Computed values

I in hcp Co at 700 K was studied in r2SCAN, where its Gibbs energy of GB segregation equals -0.440 eV, its E_seg at the most stable site equals -0.527 eV and its ΔV per solute atom equals 11.020 Å3.

Within r2SCAN, the Cu host with V solute at T = 600 K is found to have a Gibbs energy of GB segregation of -0.330 eV, an E_seg at the most stable site of -0.405 eV and a ΔV per solute atom of 3.91 Å3.

Within r2SCAN, the Al host with Zn solute at T = 600 K is found to have a Gibbs energy of GB segregation of -0.160 eV, an E_seg at the most stable site of -0.212 eV and a ΔV per solute atom of -1.00 Å3.

Within r2SCAN, the Ta host with P solute at T = 450 K is found to have a Gibbs energy of GB segregation of -2.100 eV, an E_seg at the most stable site of -3.040 eV and a ΔV per solute atom of -5.830 Å3.